Simulation summary

## Ni₃Cu₂Al₂ (C2/m)
DFT-r2SCAN results
unscreened plasma energy of the conduction electrons: 5.48 eV
smallest eigenvalue of the unscreened plasma frequency tensor: 4.71 eV
lowest-energy plasmon: 18.17 eV
plasmonic figure of merit −ε′/ε″ at 633 nm: 0.62
absorptance averaged over the solar spectrum in the opaque limit: 34 %
daylight transmission at 10 nm thickness: 30 %

## Gd3AlO (Pm-3m), (110) surface
DFT-r2SCAN results
work function Φ: 2.73 eV

## Sc₃NiZn₂ (P-3m1)
DFT-PBEsol results
calculated band gap: 0.00 eV

## Pt₃Ni₂ (C2/m)
HISS results
calculated band gap: 0.00 eV